First-principles data

We ran r2SCAN+rVV10 on ZrTeS2 [P21/m] (at 600 K) and found that its frequency below which heat is carried (50%) is 49 cm-1 and its frequency below which heat is carried (90%) is 137 cm-1. We ran r²SCAN on cubic Cu3Ni [Pm-3m] (at 600 K) and found that its frequency below which heat is carried (50%) is 141 cm-1 and its frequency below which heat is carried (90%) is 206 cm-1. We ran r²SCAN on orthorhombic perovskite ZnGeO3 (at 600 K) and found that its frequency below which heat is carried (50%) is 81 cm-1 and its frequency below which heat is carried (90%) is 341 cm-1. When orthorhombic GaScSr2O5 (at 300 K) is calculated with r²SCAN, the frequency below which heat is carried (50%) is 57 cm-1 and the frequency below which heat is carried (90%) is 334 cm-1. We ran r²SCAN on tetragonal Ti2SrBaN4 [P4mm] (at 600 K) and found that its frequency below which heat is carried (50%) is 80 cm-1 and its frequency below which heat is carried (90%) is 509 cm-1. When orthorhombic ZnBa2Sb2 [Cmc21] (at 300 K) is calculated with r2SCAN+rVV10, the frequency below which heat is carried (50%) is 30 cm-1 and the frequency below which heat is carried (90%) is 85 cm-1. When SrSb2O6 [P63/mcm] (at 300 K) is calculated with r²SCAN, the frequency below which heat is carried (50%) is 68 cm-1 and the frequency below which heat is carried (90%) is 249 cm-1. We ran r²SCAN on NaCe3GeS7 [P63] (at 600 K) and found that its frequency below which heat is carried (50%) is 37 cm-1 and its frequency below which heat is carried (90%) is 90 cm-1. We ran r²SCAN on half-Heusler BiNiGd (at 300 K) and found that its frequency below which heat is carried (50%) is 68 cm-1 and its frequency below which heat is carried (90%) is 115 cm-1. We ran r²SCAN on hexagonal Sc2Ba3TeO9 [P63mc] (at 600 K) and found that its frequency below which heat is carried (50%) is 60 cm-1 and its frequency below which heat is carried (90%) is 325 cm-1. We ran r²SCAN on rhombohedral MoSr3O6 [R-3] (at 300 K) and found that its frequency below which heat is carried (50%) is 47 cm-1 and its frequency below which heat is carried (90%) is 118 cm-1. When CdI2-type MgI2 (at 300 K) is calculated with r2SCAN+rVV10, the frequency below which heat is carried (50%) is 46 cm-1 and the frequency below which heat is carried (90%) is 85 cm-1.